First-principles data

According to DFT-r2SCAN, monoclinic NbSr7Si2N9 (#11) has an elastic stiffness C11 of 157 GPa, an elastic stiffness C12 of 53.3 GPa, an elastic stiffness C13 of 76.1 GPa, an elastic stiffness C22 of 177 GPa, an elastic stiffness C23 of 39.9 GPa and an elastic stiffness C33 of 169 GPa.
According to DFT-r2SCAN, tetragonal Zn2Mg9Ca (#141) has an elastic stiffness C11 of 80.8 GPa, an elastic stiffness C12 of 22.5 GPa, an elastic stiffness C13 of 18.2 GPa, an elastic stiffness C33 of 85.4 GPa, an elastic stiffness C44 of 29.2 GPa and an elastic stiffness C66 of 27.0 GPa.